Calculated properties

With r2SCAN, we obtain for Cs₃PtO₄ in I4/mmm, #139 a Neel temperature of 37 K, a mean field temperature of 48 K, a Curie Weiss temperature of -51 K, a magnon bandwidth of 8.4 meV and a fastest magnon speed of 4.9 km/s.
Calculations on Mg₂PdSi in R3m, #160 with r2SCAN yield a states at the Fermi level per eV per atom of its element (Pd 4d) of 0.15 and a states at the Fermi level per eV per atom of its element (Si 3p) of 0.36.
With r2SCAN, we obtain for t-ZrO₂ (under an applied pressure of 20 GPa) a bulk modulus of 290 GPa. Measurements on ZrO2 (phase not stated) at ambient pressure find a bulk modulus of 212 GPa.
Calculations on free carriers (electrons) in Ba₃Ge₂N₂ in P2₁/m, #11 with HSE06 + spin-orbit coupling yield a Seebeck coefficient at 600 K (doping 1e+18 per cm³) of -10 μV/K, a Seebeck coefficient at 600 K (doping 1e+19 per cm³) of -10 μV/K, a Seebeck coefficient at 600 K (doping 1e+20 per cm³) of -9 μV/K and a Seebeck coefficient at 600 K (doping 1e+21 per cm³) of -7 μV/K.
With HSE06, we obtain for a slab cut parallel to the (100) plane of WRh₂Cu (~8 Å slab cut parallel to the {110} planes of the tetragonal parent structure) a density of states within about 0.2 eV of the Fermi level of 0.726 states/eV per atom.
With r2SCAN, we obtain for Ti₄CrMoNi₂ in P4/mmm, #123 a volume of 14.1 Å³/atom.
Calculations on a (110) slab of MgLa₂Zn in Fm3̄m, #225 (10.7 Å thick) with PBEsol yield a calculated band gap of 0.00 eV.
Calculations on CrBe₂ in P6₃/mmc, #194 with r2SCAN yield a rms displacement along one axis at 298 K (Cr) of 0.056 Å and a rms displacement along one axis at 298 K (Be) of 0.070 Å.
Calculations on Pd₉CuSb₂ in P4/mmm, #123 with r2SCAN yield a quadrupole coupling size (Sb) of 21.5 MHz and a highest NQR line (Sb) of 6.44 MHz.
Calculations on RbHgSbCl₆ in P312, #149 with r²SCAN+rVV10 yield an energy above hull of 61 meV/atom, a cohesive energy of 2.61 eV/atom, a density of 3.57 g/cm³ and a formation energy with spin-orbit coupling of -1.241 eV/atom.
Calculations on BaGa₂GeSe₆ in P1, #1 with HSE06 yield a volume of 27.6 Å³/atom.
With r2SCAN, we obtain for Rh₂GaSi in P4/mmm, #123 a mean Bader charge (Rh) of -0.76 e, a mean Bader charge (Ga) of 0.51 e and a mean Bader charge (Si) of 1.01 e.